First-principles data

crystal  functional  remark  result  experiment
ZnO (000-1) covered by Ni  r2SCAN with HSE06 band edges  this method failed its lab check  Φ_Bn -0.11 eV; Φ_Bp 2.61 eV  Ni on ZnO: Schottky barrier for electrons = 0.613 eV (MSM photodetector contact)
SiGe (110) covered by ZrGe2  r2SCAN with HSE06 band edges  -  Φ_Bn 0.703 eV; Φ_Bp 0.331 eV  -
Zr2InN (0001) [P63/mmc] contact to Ba4Sb2O (001) [I4/mmm]  r2SCAN+rVV10 with HSE06 band edges  this method failed a lab check: a barrier's change between two metals on one substrate  Φ_Bn -0.231 eV; Φ_Bp 1.19 eV  -
a-Ti0.7Zr0.3O2 in contact with 4H-SiC  r2SCAN with hybrid band edges  a learned potential made the glass; this method failed a lab check: barrier for electrons  conduction band discontinuity (barrier for electrons) -0.477 eV  -
Pd (001)/Hf-terminated SrHfO3 (101) interface  r2SCAN+rVV10 with HSE06 band edges  -  Φ_Bn 3.24 eV  -
W (110)/TiO2-terminated SrTiO3 (001) interface  r2SCAN+rVV10 with HSE06 band edges  -  Φ_Bn 0.149 eV  -
single-layer PdSe2/CoSi2 (111) interface  r2SCAN+rVV10 with HSE06 band edges  the sheet didn't stay whole; this method failed a lab check: a barrier's change between two contacts, against spectra  Φ_Bn 0.973 eV; Φ_Bp 1.272 eV  -
AlP (110) covered by VNi3  r2SCAN with HSE06 band edges  this method failed its lab check  Φ_Bn 0.78 eV; Φ_Bp 1.47 eV  -